Simulation summary

Within r2SCAN, Ta2WRh in P4/mmm is found to have a field gradient Vzz (Ta) of 3.65 ×10²¹ V/m², a field gradient's asymmetry (Ta) of 0.00, a quadrupole coupling size (Ta) of 280 MHz, a highest NQR line (Ta) of 60.0 MHz, a field gradient Vzz (W) of 12.6 ×10²¹ V/m² and a field gradient's asymmetry (W) of 0.00.
Within r2SCAN, gamma-CuBr is found to have a vibrational free energy (50 K) of 18 meV/atom, a vibrational free energy (100 K) of 10 meV/atom, a vibrational free energy (200 K) of -20 meV/atom, a vibrational free energy (298 K) of -62 meV/atom, a vibrational free energy (600 K) of -235 meV/atom and a vibrational free energy (1000 K) of -524 meV/atom.
tetragonal FeCrV₄ in No. 123 ((001) plane strained biaxially by -1%) was studied in r2SCAN, where its density of states within about 0.2 eV of the Fermi level equals 0.608 states/eV per atom, its energy relative to the unstrained cell equals 3.449 meV/atom and its mean in-plane stress, positive in tension equals -4.499 GPa.
Within r2SCAN with HSE06 band edges, Nb₅Si₃ on InGaP₂ (001) (remark: this method failed its lab check) is found to have an electron barrier of 0.60 eV and a hole barrier of 1.14 eV.
trigonal Hf₂CaP₃ in No. 164 was studied in r2SCAN, where its wavelength (dip in reflectance) equals 650 nm and its reflectance (dip in reflectance) equals 25 %.
A neutral Cl self-interstitial in trigonal VCaRbCl₆ in No. 149 (27-atom supercell) was studied in HSE06 (remark: doubtful), where its computed widest gap near the Fermi level equals 1.851 eV.
Holes in orthorhombic BeGeAsP in No. 24 was studied in r2SCAN with spin–orbit coupling (remark: The undoped crystal's own electrons and holes change the coefficient by 10 μV/K or more up to 10¹⁸ per cm³ at 900 K, and the second set's often at heavier doping and lower temperature too. Those values hang on the gap, and on giving electrons and holes the same relaxation time. r2SCAN usually makes a gap too narrow. HSE06 gives these bands a gap of 1.32 eV), where its Seebeck coefficient at 300 K (doping 1e+18 per cm³) equals 424 μV/K, its Seebeck coefficient at 300 K (doping 1e+19 per cm³) equals 246 μV/K, its Seebeck coefficient at 300 K (doping 1e+20 per cm³) equals 111 μV/K and its Seebeck coefficient at 300 K (doping 1e+21 per cm³) equals 37 μV/K.
tetragonal Al₄Au₃NiY₂ in No. 115 was studied in r2SCAN, where its electrons per atom (filled shells, Y 4d) equals 2.1, its band centre from the Fermi level (filled shells, Y 4d) equals -2.32 eV, its electrons per atom (filled shells, Ni 3d) equals 8.9, its band centre from the Fermi level (filled shells, Ni 3d) equals -1.72 eV, its electrons per atom (filled shells, Au 5d) equals 9.5 and its band centre from the Fermi level (filled shells, Au 5d) equals -5.80 eV.
Within r2SCAN+U, the (11-20) surface of Mn2FeCr3O8 in R-3m is found to have a surface energy of 1.96 J/m2.
YTi2Rh3 in P4/mmm was studied in r2SCAN, where its shear modulus equals 54.8 GPa, its Young's modulus equals 148 GPa, its Poisson ratio equals 0.35, its density equals 8.29 g/cm³, its hydrostatic bulk modulus equals 160 GPa and its universal anisotropy index equals 0.23.
hexagonal BiNaRb₂ in No. 194 was studied in r2SCAN+rVV10, where its electron effective mass equals 0.11 m_e.
CsIrO3 in P63/mmc was studied in r2SCAN, where its volume equals 18.2 Å³/atom.
tetragonal Ir₃RhY₂Si₄ in No. 115 was studied in r2SCAN, where its absorption of a small sphere in water (400 to 700 nm) equals 19 μm²/μm³ and its absorption of a small sphere in water (700 to 1350 nm) equals 5.1 μm²/μm³.
Fm-3m Co (110) deposited on I23 Bi₁₂SiO₂₀ (110) was studied in r2SCAN+rVV10 (remark: this method failed a lab check: work of separation), where its work of separation equals 1.53 J/m².
tetragonal B₂AsP in No. 115 (600 K) was studied in r2SCAN, where its frequency below which heat is carried in 100 nm grains (50%) equals 192 cm-1 and its frequency below which heat is carried in 100 nm grains (90%) equals 317 cm-1.
Within r2SCAN, orthorhombic ordered YGa₀.₅Al₁.₅ in No. 25 is found to have a volume of 20.8 Å³/atom.